| compound | symmetry | case | method | result |
|---|---|---|---|---|
| Si5O(PO4)6 | R-3 | - | r2SCAN meta-GGA | bulk/shear modulus ratio 1.24; longitudinal sound velocity v$_L$ 8.11 km s⁻¹; shear wave velocity 5.06 km s⁻¹; Debye sound velocity v$_D$ 5.57 km s⁻¹; T$_{Debye}$ 724 K; minimum lattice thermal conductivity 1.9 W m⁻¹ K⁻¹ |
| Hf$_2$PdSb | P2$_1$/m | - | r2SCAN meta-GGA | Hf 5d contribution to N(E$_F$) in states per eV per Hf atom 0.84; Pd 4d contribution to N(E$_F$) in states per eV per Pd atom 0.23; Sb 5s contribution to N(E$_F$) in states per eV per Sb atom 0.011; Sb 5p contribution to N(E$_F$) in states per eV per Sb atom 0.089 |
| In8As7P | F-43m | holes | HSE06+SOC | peak relaxation-time-normalized power factor at 300 K 7.3 ×10¹⁰ W/(m K² s); peak relaxation-time-normalized power factor at 600 K 25 ×10¹⁰ W/(m K² s); peak relaxation-time-normalized power factor at 900 K 46 ×10¹⁰ W/(m K² s) |
| Be$_5$Hg$_3$S$_7$Se | P3m1 | - | DFT (PBEsol) | enthalpy of formation -0.6 eV/atom |
| Rh$_5$Sr$_8$(100) surface | Pm$\bar{3}$m | top layer a half-occupied layer of Rh, then 4 Sr | r2SCAN meta-GGA | average surface stress (f$_{xx}$ + f$_{yy}$)/2 (positive in tension) -1.2 N/m |
| GeI$_2$SeSr$_4$ | P2/m | - | DFT (PBEsol) | enthalpy of formation -1.5 eV/atom |
| ordered CsSn$_{0.5}$Ge$_{0.5}$ | P$\bar{4}$2c | - | r2SCAN meta-GGA | ρ 4.20 g/cm3; signed distance to the hull of all other phases (positive above) 6 meV per atom; cohesive energy 2.49 eV/atom |
| orthorhombic Nb$_3$B$_4$(001) covered by orthorhombic Ti$_3$B$_4$(001) | - | - | r2SCAN+rVV10 | separation work 6.52 J m⁻²; minimum interfacial distance 2.52 angstrom; junction contact potential -0.444 eV |